LiCo$_{2}$P$_{2}$ (space group I4/mmm); DFT-r2SCAN; volume of the unit cell (Z = 2): 122.5 Å³
SbS$_{2}$F$_{6}$ (space group C2); r²SCAN+rVV10; volume of the unit cell: 558.7 Å³; number of formula units Z: 4; volume per atom: 15.52 Å³
AuPO$_{3}$ (space group Cc); DFT-HSE06; volume of the unit cell (Z = 4): 407.8 Å³
RuCo2Ni (space group Cm); DFT-PBEsol; volume of the unit cell: 88.91 Å³; number of atoms in the cell: 8; volume per atom: 11.11 Å³
HfTiC$_{2}$ (space group R$\bar{3}$m); DFT-r2SCAN; volume of the unit cell (hexagonal axes, 12 atoms): 136.0 Å³; volume per atom: 11.33 Å³
Li3SnSb3Te7 (space group R3); r²SCAN+rVV10; volume of the unit cell (hexagonal axes): 1208 Å³; number of formula units Z: 3
Mg$_{2}$Pt$_{9}$Bi (space group P4/mmm); DFT-r2SCAN; volume of the unit cell (Z = 1): 191.4 Å³
VSn$_{2}$ (space group P6$_{4}$22); DFT-r2SCAN (remark: doubtful); volume of the unit cell (9 atoms): 177.5 Å³
B$_{4}$C (space group Cm); r²SCAN+rVV10; volume of the unit cell: 216.0 Å³; number of atoms in the cell: 30
NaAgSnO$_{3}$ (space group C2/m); DFT-r2SCAN; volume of the unit cell (24 atoms): 308.6 Å³
NbZrCN (space group R3m); r²SCAN+SOC; volume of the unit cell (hexagonal axes): 140.9 Å³; number of atoms in the cell: 12
ZrGeTe (space group P4/nmm); DFT-PBEsol; volume of the unit cell: 126.3 Å³; number of atoms in the cell: 6
CsLiO (space group Cmce); r²SCAN+rVV10; volume of the unit cell: 463.4 Å³; number of formula units Z: 8
NaMg$_{2}$InSe$_{4}$ (space group Ama2); PET-OMAD-S (machine-learned potential); volume of the unit cell: 898.8 Å³; number of formula units Z: 4
BaZrN2 (space group R-3m); DFT-PBEsol; volume of the unit cell (hexagonal axes, 12 atoms): 186.9 Å³; volume per atom: 15.57 Å³
Ba$_{2}$HfSnS$_{6}$ (space group Pmn2$_{1}$); DFT-r2SCAN; volume of the unit cell (Z = 2): 516.4 Å³
Sr$_{3}$Sc$_{2}$S$_{6}$ (space group I4/mmm); DFT-PBEsol; volume of the unit cell (Z = 2): 546.6 Å³
SrSeS$_{2}$ (space group P$\bar{4}$2$_{1}$m); r²SCAN+rVV10; volume of the unit cell: 183.4 Å³; number of formula units Z: 2
NbMoN$_{2}$ (space group Imm2); MACE-MPA-0 (machine-learned potential); volume of the unit cell (16 atoms): 167.3 Å³
NaBaFeIrO$_{6}$ (space group R3); r²SCAN+U; volume of the unit cell (hexagonal axes, 30 atoms): 367.5 Å³
Cu$_{2}$ZnSnSeS$_{3}$ (space group P1); DFT-r2SCAN; volume of the unit cell (Z = 1): 164.8 Å³; volume per atom: 20.60 Å³
Ta$_{2}$NbRu$_{3}$Ni$_{3}$Cu$_{3}$ (space group P$\bar{1}$); DFT-r2SCAN; volume of the unit cell: 158.2 Å³; number of formula units Z: 1
Zn2HgS3 (space group P1); r²SCAN+D3(BJ); volume of the unit cell: 230.7 Å³; number of formula units Z: 2
rhombohedral BiAlO3 (space group R3c); SevenNet-0 (machine-learned potential); volume of the unit cell (hexagonal axes, 30 atoms): 340.3 Å³; volume per atom: 11.34 Å³